Formula; Symmetry; Functional; Remark; Result
CdCu2SiSe4; I-4; MACE-MPA-0 (machine-learned potential); -; volume of the unit cell (16 atoms) 373.9 Å³
Pb3S2Se; P-3m1; r2SCAN meta-GGA; -; "volume of the conventional unit cell 165.4 Å³; number of formula units Z 1"
CoIrMnGe; F-43m; DFT-LDA; -; "conventional cell volume 198.5 Å³; number of atoms in the cell 16"
AlV2; I4/mmm; TPSS; -; unit cell volume (Z = 2) 83.79 Å³
Cd2SrLi2; I4/mmm; r2SCAN+rVV10; -; "unit cell volume 259.6 Å³; number of formula units Z 2"
RhCaP; P4_2/mmc; GGA-PBEsol; -; "unit cell volume 132.6 Å³; number of formula units Z 2; volume per atom 22.11 Å³"
V3NbS4Se4; P-6m2; PBE+D3(BJ); -; "unit cell volume (Z = 1) 221.5 Å³; volume per atom 18.46 Å³"
NiScSb2; P4/nmm; r2SCAN meta-GGA; -; conventional cell volume (Z = 2) 162.7 Å³
AlMo3; Fm-3m; AM05; -; conventional cell volume (Z = 4) 241.0 Å³
Hg5GaP2O; P-1; r2SCAN+rVV10; -; "volume of the unit cell (Z = 8) 1647 Å³; volume per atom 22.88 Å³"
H3CdSBr3; P1; MACE-MPA-0+D3(BJ) (machine-learned potential); -; conventional cell volume (8 atoms) 189.6 Å³
NbTiSr2O6; P4/mmm; r2SCAN meta-GGA; -; "cell volume V 126.0 Å³; number of formula units Z 1"
Pt2SnS2Se4; P3m1; r2SCAN+rVV10; -; "unit cell volume 198.1 Å³; number of atoms in the cell 9"
TaNi5; Cmmm; HSE06 hybrid DFT; -; "unit cell volume 137.8 Å³; number of formula units Z 2; volume per atom 11.48 Å³"
AlScSiO5; P2_1/c; r2SCAN meta-GGA; -; unit-cell volume (Z = 4) 361.3 Å³
Al4NiRu; R-3m; MACE-MPA-0 (machine-learned potential); -; conventional cell volume (hexagonal axes, Z = 3) 291.6 Å³
orthorhombic VCaO3; Pnma; r2SCAN+U; -; unit cell volume (Z = 4) 215.4 Å³
NiCoFe; I4mm; SevenNet-0 (machine-learned potential); doubtful: it relaxed to a cell whose proportions differ from the given one's by over 8%; "conventional cell volume (6 atoms) 65.37 Å³; volume per atom 10.90 Å³"
RbCuC2; P4/mmm; HSE06 hybrid DFT; -; "volume of the unit cell (4 atoms) 103.7 Å³; volume per atom 25.91 Å³"
Rb4Te2O3; P3m1; r2SCAN meta-GGA; -; unit cell volume (Z = 1) 263.2 Å³
Y2C; Cmcm; r2SCAN meta-GGA; -; "unit cell volume 282.9 Å³; number of formula units Z 4"
V2HF; P-4m2; MACE-MPA-0 (machine-learned potential); doubtful: it relaxed to a cell whose proportions differ from the given one's by over 8%; "conventional cell volume 54.35 Å³; number of atoms in the cell 4"
Sn2Cu2Sr; C2/m; HSEsol+SOC; -; "unit cell volume 217.7 Å³; number of atoms in the cell 10"
fluorite CaF2; -; GGA-PBEsol; -; "unit cell volume 159.8 Å³; number of formula units Z 4; volume per atom 13.32 Å³"
AgYGe; P-62m; GGA-PBE; -; "volume of the unit cell (Z = 3) 189.7 Å³; volume per atom 21.08 Å³"
Ni2Si; P4/nmm; r2SCAN+rVV10; -; "unit cell volume 66.89 Å³; number of formula units Z 2"
W2ZnCdO8; P2; PET-OMat-S (machine-learned potential); -; "volume of the unit cell 149.2 Å³; number of formula units Z 1"
TaSi3Ge4; P-43m; r2SCAN meta-GGA; -; "volume of the conventional unit cell 180.9 Å³; number of atoms in the cell 8"
SnRhTi; F-43m; r2SCAN+rVV10; -; cell volume (12 atoms) 229.7 Å³
Fr2CuCr4O14·2H2O; P-1; r2SCAN+U; -; "unit-cell volume 406.9 Å³; number of atoms in the cell 27"
Ni6Mo2P3; Pmmn; GGA-PBE; -; unit cell volume (Z = 2) 258.1 Å³
face-centered cubic Co; -; GGA-PBE; -; "unit cell volume (4 atoms) 43.96 Å³; volume per atom 10.99 Å³"